r²SCAN shifted to the HSE06 gap gives Ca2NF (I41/amd) a refractive index at long wavelengths of 2.02, an electronic permittivity of 4.08, a refractive index at 589 nm of 2.12, a birefringence at long wavelengths of 0.096, a birefringence at 589 nm of 0.125 and a Abbe number of 13.
r²SCAN+rVV10 shifted to the HSE06 gap predicts that W7MoSe16 (P-6m2) has a refractive index at long wavelengths of 3.45, an electronic permittivity of 11.9, a refractive index at 589 nm of 4.29, a birefringence at long wavelengths of 0.672, a birefringence at 589 nm of 1.492 and an onset of direct absorption at 1 per μm of 1.93 eV.
r²SCAN shifted to the HSE06 gap gives Zn₂SeS (R3m) a refractive index at long wavelengths of 2.38, an electronic permittivity of 5.65, a refractive index at 589 nm of 2.50, a birefringence at long wavelengths of 0.002, a birefringence at 589 nm of 0.001 and an onset of direct absorption at 1 per μm of 2.69 eV.
r²SCAN shifted to the HSE06 gap predicts that Nb₂RuPtSn₂ (I-42d) has a refractive index at long wavelengths of 4.40, an electronic permittivity of 19.4, a refractive index at 589 nm of 6.63, a birefringence at long wavelengths of 0.007, a birefringence at 589 nm of 0.268 and an onset of direct absorption at 1 per μm of 1.61 eV.
r²SCAN+rVV10 shifted to the HSE06 gap gives C₁₃H₉ClFNO (Cc) a refractive index at long wavelengths of 1.77, an electronic permittivity of 3.15, a refractive index at 589 nm of 1.82, a birefringence at long wavelengths of 0.168, a birefringence at 589 nm of 0.193 and a Abbe number of 22.
In the lab, WO3 (P21/c) shows a refractive index of 2.3, an electronic permittivity of 5 (300 K) and a size of the birefringence of 0.42 (single crystal, 298 K, maximum birefringence, modified Chaulnes method). r²SCAN shifted to the HSE06 gap predicts that α-WO₃ (P4/ncc) has a refractive index at long wavelengths of 2.35, an electronic permittivity of 5.52, a refractive index at 589 nm of 2.52, a birefringence at long wavelengths of 0.214, a birefringence at 589 nm of 0.343 and an onset of direct absorption at 1 per μm of 2.73 eV.
r²SCAN shifted to the HSE06 gap+SOC gives Ag₃BiS₃ (R3c) a refractive index at long wavelengths of 2.92, an electronic permittivity of 8.50, a refractive index at 589 nm of 3.50, a birefringence at long wavelengths of 0.122, a birefringence at 589 nm of 0.283 and an onset of direct absorption at 1 per μm of 1.99 eV.
r²SCAN+rVV10 shifted to the HSE06 gap gives C₈H₂₀AuClN₄O₂ (C2/c) a refractive index at long wavelengths of 1.70, an electronic permittivity of 2.90, a refractive index at 589 nm of 1.73, a birefringence at long wavelengths of 0.109, a birefringence at 589 nm of 0.120 and a Abbe number of 36.
r²SCAN+rVV10 shifted to the HSE06 gap gives InSiS₃ (C2/m) a refractive index at long wavelengths of 2.58, an electronic permittivity of 6.65, a refractive index at 589 nm of 2.79, a birefringence at long wavelengths of 0.094, a birefringence at 589 nm of 0.196 and an onset of direct absorption at 1 per μm of 2.72 eV.
r²SCAN shifted to the HSE06 gap gives RbCuTiS₃ (P2₁/m) a refractive index at long wavelengths of 2.78, an electronic permittivity of 7.75, a refractive index at 589 nm of 3.35, a birefringence at long wavelengths of 0.624, a birefringence at 589 nm of 1.250 and an onset of direct absorption at 1 per μm of 1.16 eV.
r²SCAN+U shifted to the HSE06 gap gives Ba₄Mn₂PtO₁₀ (Cmce) a refractive index at long wavelengths of 2.20, an electronic permittivity of 4.85, a refractive index at 589 nm of 2.29, a birefringence at long wavelengths of 0.077, a birefringence at 589 nm of 0.076 and a Abbe number of 16.
r²SCAN shifted to the HSE06 gap predicts that K₂MgBe₂Se₄ (C2/m) has a refractive index at long wavelengths of 2.16, an electronic permittivity of 4.67, a refractive index at 589 nm of 2.24, a birefringence at long wavelengths of 0.054, a birefringence at 589 nm of 0.063 and a Abbe number of 20.
r²SCAN shifted to the HSE06 gap+SOC predicts that Cs₂PoOF₄ (Cmcm) has a refractive index at long wavelengths of 1.62, an electronic permittivity of 2.62, a refractive index at 589 nm of 1.64, a birefringence at long wavelengths of 0.032, a birefringence at 589 nm of 0.036 and a Abbe number of 43.
r²SCAN+rVV10 shifted to the HSE06 gap gives Sr₅Ge₂Te₂ (Cmce) a refractive index at long wavelengths of 3.01, an electronic permittivity of 9.06, a refractive index at 589 nm of 3.86, a birefringence at long wavelengths of 0.148, a birefringence at 589 nm of 0.391 and an onset of direct absorption at 1 per μm of 1.38 eV.
r²SCAN shifted to the HSE06 gap gives TiSb(PO₄)₃ (R3c) a refractive index at long wavelengths of 1.71, an electronic permittivity of 2.92, a refractive index at 589 nm of 1.74, a birefringence at long wavelengths of 0.012, a birefringence at 589 nm of 0.014 and a Abbe number of 29.
r²SCAN shifted to the HSE06 gap predicts that Li₄PtGeO₆ (C2) has a refractive index at long wavelengths of 2.03, an electronic permittivity of 4.11, a refractive index at 589 nm of 2.08, a birefringence at long wavelengths of 0.128, a birefringence at 589 nm of 0.144 and a Abbe number of 30.
r²SCAN+rVV10 shifted to the HSE06 gap gives Ba2TeSe (R-3m) a refractive index at long wavelengths of 2.27, an electronic permittivity of 5.15, a refractive index at 589 nm of 2.44, a birefringence at long wavelengths of 0.005, a birefringence at 589 nm of 0.001 and an onset of direct absorption at 1 per μm of 2.75 eV.
r²SCAN shifted to the HSE06 gap predicts that BaGaF₅ (C2/c) has a refractive index at long wavelengths of 1.45, an electronic permittivity of 2.09, a refractive index at 589 nm of 1.45, a birefringence at long wavelengths of 0.003, a birefringence at 589 nm of 0.003 and a Abbe number of 95.
r²SCAN+rVV10 shifted to the HSE06 gap gives C7H7N3O2 (Pc) a refractive index at long wavelengths of 2.24, an electronic permittivity of 5.01, a refractive index at 589 nm of 3.65, a birefringence at long wavelengths of 1.073, a birefringence at 589 nm of 3.169 and an onset of direct absorption at 1 per μm of 2.15 eV.
r²SCAN shifted to the HSE06 gap predicts that Na3LiBi2O6 (C2/m) has a refractive index at long wavelengths of 2.76, an electronic permittivity of 7.62, a refractive index at 589 nm of 1.75, a birefringence at long wavelengths of 1.006, a birefringence at 589 nm of 0.665 and an onset of direct absorption at 1 per μm of 0.90 eV.
r²SCAN shifted to the HSE06 gap gives Na₃VO₃S (R3c) a refractive index at long wavelengths of 1.88, an electronic permittivity of 3.53, a refractive index at 589 nm of 1.94, a birefringence at long wavelengths of 0.103, a birefringence at 589 nm of 0.142 and a Abbe number of 19.
r²SCAN+rVV10 shifted to the HSE06 gap predicts that K2CuVS4 (Fddd) has a refractive index at long wavelengths of 2.32, an electronic permittivity of 5.38, a refractive index at 589 nm of 2.58, a birefringence at long wavelengths of 0.280, a birefringence at 589 nm of 0.401 and an onset of direct absorption at 1 per μm of 2.54 eV.
r²SCAN+rVV10 shifted to the HSE06 gap predicts that RbHoS₂ (R-3m) has a refractive index at long wavelengths of 2.14, an electronic permittivity of 4.60, a refractive index at 589 nm of 2.24, a birefringence at long wavelengths of 0.081, a birefringence at 589 nm of 0.102 and a Abbe number of 16.
r²SCAN+U shifted to the HSE06 gap gives Ba₂TiTaO₆ (Immm) a refractive index at long wavelengths of 2.24, an electronic permittivity of 5.02, a refractive index at 589 nm of 2.50, a birefringence at long wavelengths of 0.050, a birefringence at 589 nm of 0.144 and an onset of direct absorption at 1 per μm of 1.90 eV.
r²SCAN shifted to the HSE06 gap+SOC predicts that CaBi₂TiO₆ (R3) has a refractive index at long wavelengths of 2.37, an electronic permittivity of 5.63, a refractive index at 589 nm of 2.50, a birefringence at long wavelengths of 0.125, a birefringence at 589 nm of 0.164 and a Abbe number of 14.
r²SCAN+U shifted to the HSE06 gap gives V₂OF₅ (P1) a refractive index at long wavelengths of 1.82, an electronic permittivity of 3.32, a refractive index at 589 nm of 1.93, a birefringence at long wavelengths of 0.355, a birefringence at 589 nm of 0.476 and a Abbe number of 7.8.
r²SCAN+rVV10 shifted to the HSE06 gap predicts that Rb₂Sc₂PaSe₆ (C2/m) has a refractive index at long wavelengths of 2.26, an electronic permittivity of 5.12, a refractive index at 589 nm of 2.36, a birefringence at long wavelengths of 0.216, a birefringence at 589 nm of 0.257 and an onset of direct absorption at 1 per μm of 1.88 eV.
r²SCAN+rVV10 shifted to the HSE06 gap predicts that Bi3InS6 (P21/m) has a refractive index at long wavelengths of 3.19, an electronic permittivity of 10.2, a refractive index at 589 nm of 3.67, a birefringence at long wavelengths of 0.253, a birefringence at 589 nm of 0.442 and an onset of direct absorption at 1 per μm of 1.68 eV.
r²SCAN+U shifted to the HSE06 gap predicts that CuMnIrO6 (C2/c) has a refractive index at long wavelengths of 3.80, an electronic permittivity of 14.4, a refractive index at 589 nm of 4.17, a birefringence at long wavelengths of 0.368, a birefringence at 589 nm of 0.948 and an onset of direct absorption at 1 per μm of 1.50 eV.
r²SCAN shifted to the HSE06 gap+SOC predicts that NaBi₃O₂(AsO₄)₂ (P1) has a refractive index at long wavelengths of 2.06, an electronic permittivity of 4.26, a refractive index at 589 nm of 2.13, a birefringence at long wavelengths of 0.088, a birefringence at 589 nm of 0.103 and a Abbe number of 21.
r²SCAN+U+rVV10 shifted to the HSE06 gap predicts that Cs₂ZnMnCl₆ (Fm-3m) has a refractive index at long wavelengths of 1.83, an electronic permittivity of 3.35, a refractive index at 589 nm of 1.87, a Abbe number of 34, an onset of direct absorption at 1 per μm of 4.45 eV and a calculated onset above band gap of 1.04 eV.
r²SCAN+U+rVV10 shifted to the HSE06 gap predicts that K₂LiCrCl₆ (P-3m1) has a refractive index at long wavelengths of 1.75, an electronic permittivity of 3.06, a refractive index at 589 nm of 1.79, a birefringence at long wavelengths of 0.005, a birefringence at 589 nm of 0.005 and a Abbe number of 29.